Calculated properties

r²SCAN predicts that hexagonal Mg₇RuY₃ [P6₃/mmc, No. 194] has a plasma energy of 3.0 eV, a root mean square Fermi speed of 0.42 ×10⁶ m/s, a coupling weighted logarithmic mean phonon energy of 15 meV, a coupling weighted root mean square phonon energy of 18 meV, a lambda times mean square phonon energy of 90 meV² and a phonon energy below which half of lambda lies of 16 meV. PBEsol + SOC gives tetragonal Au₄Mg₂YZr [P4/mmm, No. 123] a plasma energy of 4.9 eV, a root mean square Fermi speed of 0.56 ×10⁶ m/s, a states of both spins at Fermi level of 0.57 per eV per atom, an electron phonon coupling lambda of 0.79, a transport electron phonon coupling of 0.81 and a phonon energy below which half of the transport coupling lies of 5.0 meV. r²SCAN gives orthorhombic Ga₃Ge₂RuScY₂ [Amm2, No. 38] a plasma energy of 1.9 eV, a root mean square Fermi speed of 0.33 ×10⁶ m/s, a coupling weighted logarithmic mean phonon energy of 17 meV, a coupling weighted root mean square phonon energy of 20 meV, a lambda times mean square phonon energy of 87 meV² and a phonon energy below which half of lambda lies of 19 meV. PBEsol + SOC gives β-WB [Cmcm] a plasma energy of 7.2 eV, a root mean square Fermi speed of 0.69 ×10⁶ m/s, a coupling weighted logarithmic mean phonon energy of 23 meV, a coupling weighted root mean square phonon energy of 36 meV, a lambda times mean square phonon energy of 870 meV² and a phonon energy below which half of lambda lies of 19 meV.